First-principles data

HSE run on MgCd2O3 (magnesium cadmium oxide) (P-3m1) finished: volume of the unit cell (6 atoms) = 70.74 Å³
GGA-PBEsol run on In2Al3GaP4Sb2 (Cm) finished: cell volume V = 591.3 Å³, number of atoms in the cell = 24, volume per atom = 24.64 Å³
r2SCAN+rVV10 run on Pb(O2)Br2 (C2/m) finished: unit cell volume = 289.5 Å³, number of atoms in the cell = 10
GFN1-xTB (tight binding) run on AlGa3P3As (Amm2) finished: conventional cell volume (16 atoms) = 358.8 Å³